Simulation summary

G₀W₀@r2SCAN predicts that quartz-type BPO<sub>4</sub> has a calculated minimum direct gap minus fundamental gap from G0W0, excluding exciton binding of 0.15 eV.
PBEsol predicts that full-Heusler NbFe2Al [Fm-3m] (+2% biaxial strain in the (110) plane) has a frequency of the lowest Γ-point optical mode (negative values denote imaginary frequencies) of 218.6 1/cm.